1. HgAlSbTe in R3m: derived from AMSET without the carriers' screening of phonons (r2SCAN's bands fitted to HSE06's, with spin-orbit coupling), and from the phonons' Boltzmann equation (r2SCAN+rVV10) figure of merit zT at 600 K and optimal electron doping, with κ$_{l}$ scaled from its 300 K value 0.361